formula & space group & theory & formation energy [eV/atom] \\
\hline
RbMgAuTe2 & Cmme, No. 67 & DFT-r2SCAN & -0.89 \\
MgAg5Al2 & Immm, No. 71 & DFT-r2SCAN & 0.00 \\
Hf2RhNiCu2Al2 & P-4m2, No. 115 & DFT-HSE06 & -0.62 \\
Ti4AlO2S & P-6m2, No. 187 & DFT-r2SCAN & -1.76 \\
YRh4Ga3 & R-3m & DFT-r2SCAN & -0.80 \\
Sr2IrGa6 & P-3m1, No. 164 & DFT-r2SCAN & -0.48 \\
Ca2PdPt3As4 & P-4m2, No. 115 & DFT-r2SCAN & -0.81 \\
AcAsO4 & P21/c, No. 14 & DFT-r2SCAN & -2.65 \\
Ti3Ir2AgGaAl2 & Amm2, No. 38 & r²SCAN+D3(BJ)-ATM & -0.66 \\
Sr2As2S5 & Pca21 & DFT-r2SCAN & -1.21 \\
Ti4C3 & Cmmm, No. 65 & DFT-r2SCAN & -0.89 \\
CsTlPb2Sb2 & P-3m1, No. 164 & r²SCAN+rVV10 & -0.25 \\